Computed values

r²SCAN predicts that In3PtAg (P2/m) has a density of 10.15 g/cm3, a ⟨dNN⟩ of 2.759 Å, a lattice parameter a of 5.593 Å, a b lattice parameter of 4.669 Å, a lattice constant c of 8.109 Å and a β (conventional cell) of 90.75 °. r2SCAN+U gives ScFeMgO4 (Imma) (at 300 kelvin) a cubic anharmonicity of the forces at classical thermal amplitudes as a percentage of the harmonic term of 16, a percent of heat-carrying phonon scattering due to four-phonon processes of 3 and a coherences' conductivity κC as a percentage of total lattice thermal conductivity of 2.